We ran PET-OMAD-S (machine-learned potential) on Ga3Al2N2P3 (space group Cm, monoclinic) and found that its unit-cell volume is 318.4 Å³ and its number of formula units Z is 2.

We ran GFN1-xTB (tight binding) on GeSi3 (space group P-3m1) and found that its unit-cell volume is 180.5 Å³ and its number of formula units Z is 2.

When Heusler Co2FeGa is calculated with DFT-r2SCAN, the unit cell volume (16 atoms) is 183.0 Å³.

We ran optB88-vdW on RbClO3 (space group R3m, rhombohedral) and found that its volume of the conventional unit cell (hexagonal axes) is 254.7 Å³ and its number of atoms in the cell is 15.

When CoRhAl (space group P3m1) is calculated with DFT-PBEsol, the unit-cell volume is 37.65 Å³ and the number of atoms in the cell is 3.

When TiV6W5 (space group Immm, orthorhombic) is calculated with DFT-r2SCAN, the cell volume V (Z = 2) is 348.2 Å³.

When KCm2NbO6 (space group C2/m, monoclinic) is calculated with DFT-r2SCAN, the cell volume V (40 atoms) is 597.2 Å³.

When Ir2Pt2Cu3 (space group P-1, triclinic) is calculated with PET-OMat-S (machine-learned potential), the unit cell volume is 97.26 Å³ and the number of atoms in the cell is 7.